Formula & Space group & System & measured & Theory & Remark & Result \\
\hline
Hf2ZrS6 & R-3 & sheet, 1 layer & - & PBE+D3(BJ) & - & average distance from each atom to its closest neighbor 2.548 Å; height difference Δz between the highest and lowest atoms 2.917 Å; lattice constant a 6.280 Å \\
Ba2Hf3O8 & Cmmm & - & - & the Bethe-Salpeter equation (on r2SCAN's bands) & - & BSE-calculated electron–hole binding energy of the lowest-lying spin-singlet exciton 0.523 eV; splitting between the lowest singlet and the first non-dark singlet 29 meV; singlet–triplet energy gap ΔE$_{ST}$ 13.5 meV \\
orthorhombic La$_{2}$Ir$_{2}$Zn & No. 71 & - & - & r2SCAN & - & shear modulus of elasticity 23 GPa; Young's modulus 66 GPa \\
orthorhombic CdTeO$_{3}$ & No. 39 & - & CdTeO3 (cubic): density = 5.99 g/cm³ & r2SCAN+rVV10 & - & density ρ 6.78 g/cm3; cohesive energy per atom 3.69 eV per atom \\
Na3RhSi & P4/nmm & - & - & r2SCAN & - & density ρ 2.56 g/cm3; energy above the lowest-energy combination of other phases 12 meV/atom; cohesive energy per atom 3.01 eV per atom; electronic density of states at the Fermi level N(E$_{F}$) 0.33 per eV per atom \\
α-MoB2 & P6/mmm & at 5 GPa & - & r2SCAN & - & electronic density of states near the Fermi level (within about 0.2 eV) 0.461 states/eV per atom; average Fermi velocity 6.885 10⁵ m/s \\
orthorhombic NdHO & No. 62 & - & - & HSE06 & 4f levels left out & theoretical smallest direct gap 4.17 eV \\
rhombohedral Ge$_{2}$P$_{2}$Se$_{6}$ & No. 148 & - & - & r2SCAN+rVV10 & - & electron effective mass m* 0.43 m₀ \\
cubic NbTc & No. 221 & - & - & r2SCAN & - & net spin moment 0.00 μ_B/atom \\
Rb(AsF3)(BF4) & P-1 & - & - & r2SCAN & - & net spin moment 0.00 μ_B/atom \\
tetragonal Rh$_{3}$Te & No. 139 & - & - & PBEsol & - & density ρ 9.92 g/cm3; electronic density of states at the Fermi level N(E$_{F}$) 1.26 per eV per atom \\
RbNa3Th2F12 & P3 & - & - & r2SCAN & - & net spin moment 0.00 μ_B/atom \\